Simulation summary

Within r2SCAN, Ag5F12Pd2 in P-1, no. 2 is found to have an E_above_hull of 53 meV atom⁻¹, a cohesive energy Ec of 3.07 eV atom⁻¹ and a theoretical density of 5.81 g/cm^3.
Within r2SCAN, AsCdCsO4 in R-3, no. 148 is found to have a ΔE(VB1–VB2) of 0.05 eV.
BaBiCa in I4/mmm, no. 139 was studied in Meep, on r2SCAN+rVV10, where its WGP ER (λ = 365 nm) equals 27.8 dB and its transmission of the wire grid at 365 nm equals 65 %.
Within r2SCAN+rVV10, antimony pentafluoride (SbF5) in I4/m, no. 87 is found to have an E_above_hull of 0.0 meV atom⁻¹, a cohesive energy Ec of 3.64 eV atom⁻¹, a theoretical density of 4.55 g/cm^3 and a formation energy with SOC of -2.430 eV atom⁻¹.
LaMnPt2 in R-3m, no. 166 was studied in r2SCAN, where its elastic tensor component C11 equals 177 GPa, its elastic tensor component C12 equals 72.4 GPa, its elastic tensor component C13 equals 79.0 GPa, its elastic tensor component C33 equals 131 GPa, its elastic tensor component C44 equals 33.7 GPa and its elastic tensor component C14 equals 0.8 GPa.
Ag2SrTe2 in Pnma, no. 62 was studied in r2SCAN+rVV10, where its per-atom electron population of the occupied Ag(4d) states equals 9.9, its normalized first moment of the occupied Ag 4d projected density of states about the VBM equals -4.39 eV, its per-atom electron population of the occupied Te(5s) states equals 1.8, its normalized first moment of the occupied Te 5s projected density of states about the VBM equals -11.20 eV, its per-atom electron population of the occupied Te(5p) states equals 5.1 and its normalized first moment of the occupied Te 5p projected density of states about the VBM equals -2.56 eV.
Electrons in Cu2B2Se3S in C2 was studied in r2SCAN+SOC, where its largest ratio of power factor to scattering time at 300 K equals 7.5 ×10¹⁰ W/(m K² s), its largest ratio of power factor to scattering time at 600 K equals 25 ×10¹⁰ W/(m K² s) and its largest ratio of power factor to scattering time at 900 K equals 48 ×10¹⁰ W/(m K² s).
F substituting for O paired with F substituting for O in α-alumina in R-3c, no. 167 was studied in HSE06 (remark: shallow levels aren't counted), where its maximum stable charge equals 2 e and its most negative thermodynamically stable charge state equals -2 e.
Cl6LiNa2Sb in R3, no. 146 was studied in r2SCAN, where its electronic band gap at the r2SCAN level without SOC equals 3.76 eV.
In3La2Zn5 in Ibam, no. 72 was studied in r2SCAN, where its principal EFG component Vzz at the La site equals 5.59 ×10²¹ V/m², its quadrupole asymmetry parameter for lanthanum equals 0.07, its absolute value of the nuclear quadrupole coupling constant of lanthanum equals 27.8 MHz and its highest nuclear quadrupole resonance frequency of lanthanum equals 5.96 MHz.
Within r2SCAN+rVV10, Cs2CuCrS4 in C2/c is found to have an absolute value of the nuclear quadrupole coupling constant of copper of 4.40 MHz, a highest nuclear quadrupole resonance frequency of copper of 2.40 MHz, a principal EFG component Vzz at the Cr site of 6.92 ×10²¹ V/m², a quadrupole asymmetry parameter for chromium of 0.06, an absolute value of the nuclear quadrupole coupling constant of chromium of 25.1 MHz and a highest nuclear quadrupole resonance frequency of chromium of 12.6 MHz.
Within r2SCAN, Ag3AmF8 in C2/m, no. 12 is found to have an average Bader volume per Ag atom of 17.5 Å3, an average Bader volume per Am atom of 15.4 Å3 and an average Bader volume per F atom of 13.4 Å3.